Calculated properties

Q: What does DFT-r2SCAN give for TaTe4 [P4/mcc]?
A: The total magnetic moment is 0.00 μB/formula unit.

Task: estimate the DFT-r2SCAN result for Chevrel-phase MgMo₃Se₄ [P1̄, triclinic].
Answer: total magnetic moment 0.00 μB/formula unit

Q: What does DFT-PBEsol give for Hf₁₅Ge₁₆Sb [Cm, monoclinic]?
A: The total magnetic moment is 0.00 μB/formula unit.

Task: estimate the DFT-HSE06 result for ZrCrP [Pnma, orthorhombic].
Answer: total magnetic moment 0.00 μB/formula unit

Q: What does HSE06+SOC give for Cs₂PuBrCl₅ [Cm, monoclinic] (remark: another spin order may be lower)?
A: The total magnetic moment is 3.58 μB/formula unit.

Q: What does DFT-r2SCAN give for LiCu₂F₅ [Cmcm, orthorhombic] (remark: other calculations of this phase find no net moment)?
A: The total magnetic moment is 2.0 μB/formula unit.

Task: estimate the DFT-HSE06 result for SrMn₃GaAl₇Te₁₆ [P1, triclinic] (remark: the magnetic order is undecided).
Answer: total magnetic moment 5.00 μB/formula unit

Q: What does DFT-r2SCAN give for Co₂AgCu [P4mm, tetragonal] (remark: another spin order may be lower)?
A: The total magnetic moment is 3.65 μB/formula unit.

Q: What does DFT (LDA) give for UPt2Al3 [P6/mmm] (remark: not the ground state)?
A: The total magnetic moment is 1.60 μB/formula unit.

Task: estimate the DFT-r2SCAN result for Lu₂Sc₄WN₈ [Cm, monoclinic].
Answer: total magnetic moment 0.00 μB/formula unit

Q: What does DFT-r2SCAN give for PbTcO₃ [I4/mcm, tetragonal]?
A: The total magnetic moment is 0.00 μB/formula unit.

Q: What does DFT-r2SCAN give for α-quartz silicon dioxide [P3₂21, trigonal]?
A: The total magnetic moment is 0.00 μB/formula unit.

Q: What does DFT-r2SCAN give for monoclinic aluminium niobate?
A: The total magnetic moment is 0.00 μB/formula unit.

Task: estimate the r2SCAN+rVV10 result for GeB₄O₈ [Ccce, orthorhombic].
Answer: total magnetic moment 0.00 μB/formula unit

Task: estimate the r2SCAN+rVV10 result for NaTa₃S₆ [R32, rhombohedral].
Answer: total magnetic moment 0.00 μB/formula unit

Task: estimate the DFT-PBE result for RbZnVO₄ [P6₃, hexagonal].
Answer: total magnetic moment 0.00 μB/formula unit